Calculated properties

| crystal | symmetry | case | theory | remark | result |
|---|---|---|---|---|---|
| Rh₅Sc₂Si₃ | Cmc2₁ | - | r²SCAN | - | enthalpy of formation -1.03 eV/atom |
| Ca₃GaZn₂ | P4/mmm | +1% biaxial strain in the (100) plane | WC | - | average DOS within approximately ±0.2 eV of the Fermi level 0.520 states/eV per atom; strain energy 0.827 meV/atom; direction-averaged in-plane stress σ_ip (positive for tension) 0.672 GPa |
| Co₂Cu₂Ni | I4mm | - | GGA-PBEsol | - | K_0 204 GPa |
| O₆Se₂Sn | P2₁/c | - | HSE06+BSE | - | binding energy E_bind of the lowest momentum-direct exciton 0.992 eV; E_opt (first bright exciton) 4.353 eV; n(589 nm) with excitonic effects 1.942 |
| Ca2MnF6 | P-3m1 | (0001) surface | r²SCAN+U | - | E_surf 0.45 J m-2 |
| La2TeS2 | Immm | - | r²SCAN+rVV10 | without LO-TO splitting | maximum zone-center phonon frequency (no LO-TO splitting) 269 cm-1 |
| CaSe₄Y₂ | Imma | at 300 K | r²SCAN+rVV10 | - | upper cut-off frequency enclosing 50% of the integrated spectral thermal conductivity κ(ω) 47 cm-1; upper cut-off frequency enclosing 90% of the integrated spectral thermal conductivity κ(ω) 133 cm-1 |
| C₁₂H₁₂S₄ | P2₁/c | at 2 GPa | r²SCAN+D3(BJ) | - | lattice parameter along the a axis 6.038 Å; lattice parameter b 13.34 Å; lattice constant c 12.63 Å; volumetric mass density 1.862 g/cm^3; average nearest-neighbor distance 1.237 Å; minimum distance from H to its nearest neighbors 1.087 Å |
| Ge₈Si₃Sn₃ | Cm | Ge-site Ga (site 5 of 8), 1 in 16 | BEEF-vdW | - | average DOS within approximately ±0.4 eV of the Fermi level 0.134 states/eV per atom |
| Rb2CaH4 | I4/mmm | - | r²SCAN | - | hole Fröhlich mass 2.7 mₑ; Fröhlich effective mass for electrons 1.1 mₑ |
| FMn₃O₅ | Pmn2₁ | - | HSE | - | theoretical single-spin-channel band gap 3.54 eV |
| BaSrAs | P21/m | - | r²SCAN+rVV10 | elastically unstable | stiffness coefficient c44 12.2 GPa; stiffness coefficient c55 2.3 GPa; stiffness coefficient c66 -2.0 GPa; stiffness coefficient c15 0.5 GPa; stiffness coefficient c25 -0.9 GPa; stiffness coefficient c35 -1.0 GPa |
| AuCeCsS₃ | P2₁/m | - | r²SCAN+rVV10 | - | distance to the convex hull 71 meV/atom; cohesive energy 4.46 eV/atom; volumetric mass density 5.47 g/cm^3; formation enthalpy with spin-orbit coupling -1.429 eV/atom |
| Sn2TeSe2S4 | C2 | - | rVV10 | - | conduction-band effective mass 0.45 mₑ |
| Al₄CaLa | F4̄3m | - | r²SCAN | - | stiffness coefficient c11 122 GPa; stiffness coefficient c12 36.0 GPa; stiffness coefficient c44 40.5 GPa |
| AlCs₃Ge₂O₇ | C2/c | free holes | r²SCAN+SOC | The holes are so heavy that they may hop rather than move in bands, which the calculation assumes | largest ratio of power factor to scattering time at 300 K 3.7 ×10¹⁰ W/(m K² s); largest ratio of power factor to scattering time at 600 K 3.5 ×10¹⁰ W/(m K² s); largest ratio of power factor to scattering time at 900 K 3.4 ×10¹⁰ W/(m K² s) |
| C9H6Cu3O9 | P21/m | - | r²SCAN+rVV10 | - | stiffness coefficient c46 14.7 GPa |
| CuGaSnS4 | I-4 | - | r²SCAN | signs depend on the cell's orientation | piezoelectric stress coefficient e14 -0.14 C/m²; piezoelectric stress coefficient e15 0.11 C/m²; piezoelectric stress coefficient e31 0.08 C/m²; piezoelectric stress coefficient e36 -0.27 C/m² |
| C₁₀H₁₂N₄O₂SZn | P1̄ | - | r²SCAN+rVV10 shifted to the HSE06 gap | - | theoretical absorption edge offset above E_g 0.07 eV; photon energy hν at the 10 per micron onset of direct absorption 3.10 eV; direct optical absorption coefficient α at λ = 589 nm 0.00 per μm; theoretical maximum power conversion efficiency of a 0.5 μm thick solar cell from direct absorption 5.1 % |
| AlC₂Ta₃ MAX phase | - | - | GGA-PBEsol | - | average DOS within approximately ±0.4 eV of the Fermi level 0.195 states/eV per atom |
| Al₀.₄₇Hf₀.₃₅Si₀.₁₈O₁.₇₆₅ glass | - | - | r²SCAN+rVV10 | a learned potential made the glass; this method failed its lab check; its conductivities tend to be low | Allen-Feldman thermal conductivity at 100 K 0.368 W/m·K; Allen-Feldman thermal conductivity at 150 K 0.539 W/m·K; Allen-Feldman thermal conductivity at 200 K 0.673 W/m·K; Allen-Feldman thermal conductivity at 250 K 0.774 W/m·K; Allen-Feldman thermal conductivity at 400 K 0.948 W/m·K; Allen-Feldman thermal conductivity at 500 K 1.01 W/m·K |
| Ba2Mn(PO4)2 | P21/c | - | HSE | - | electronic dielectric constant 2.78; refractive index (RI) 1.67; optical birefringence 0.020; electronic zero-frequency reflectivity R(0) 0.063; electronic polarizability α_e 17.4 Å³ per formula unit |
| O₅Sc₂Sr₂ | C2/m | (100) surface plane | r²SCAN | - | E_surf 0.84 J m-2 |
| CoAu5In2 | Pmm2 | - | MACE-MPA-0 (machine-learned potential) | - | V/N 18.0 Å3/atom |
| Y(CN2)F | P21/m | O on N's site, site 2e at 0.56 0.25 0.78 | r²SCAN with HSE06 band edges | - | E_ZPL (hole capture, initial charge -1) 3.12 eV; structural relaxation energy after a defect of charge -1 captures a hole 1.59 eV; average vibrational quantum for hole capture by a center of charge -1 91 meV; S (Huang–Rhys, lower bound) for h⁺ capture at q = -1 17.6; classical barrier ΔE_b for non-radiative hole capture in the -1 charge state 0.37 eV; PL band maximum ħω_max for radiative capture of a VBM hole in charge state -1 1.53 eV |
| Zr3Ni2 | P4/mbm | - | r²SCAN | - | Ni-site V_zz 4.03 ×10²¹ V/m²; electric field gradient asymmetry η at the nickel nucleus 0.87; size of the Ni NMR quadrupolar coupling C_Q 15.8 MHz; position of the highest-frequency peak in the nickel NQR spectrum 8.83 MHz |
| N₃SiTi₄ | P6₃/mmc | - | r²SCAN+rVV10 | - | V/N 10.8 Å3/atom |
| Co₄NiPt | Pmmm | - | r²SCAN | - | cobalt 3d density of states at the Fermi energy per eV per cobalt atom 0.95; nickel 3d density of states at the Fermi energy per eV per nickel atom 0.87; platinum 5d density of states at the Fermi energy per eV per platinum atom 0.39 |
| Cr3Si-type Nb₃Sb | - | - | r²SCAN | - | unscreened free-carrier plasma energy ħω_p 2.43 eV; lowest plasmon energy 20.69 eV; solar-weighted absorptance of an optically thick sample 40 %; luminous transmittance of a 10 nm thick film 14 %; average interband ε₂ between 800 and 2500 nm 50 |
| Hf₂Mn₃Ni | R3̄m | - | r²SCAN | - | net spin moment 1.29 μB/atom |
| amorphous Si36Al31Ti17Na16 oxide | - | - | r²SCAN with HSE06's shift | a learned potential made the glass | theoretical Tauc bandgap E_g 4.735 eV; refractive index n at λ = 633 nm 1.638 |
| CoCuRuTa | F4̄3m | - | r²SCAN+rVV10 | - | V/N 13.2 Å3/atom |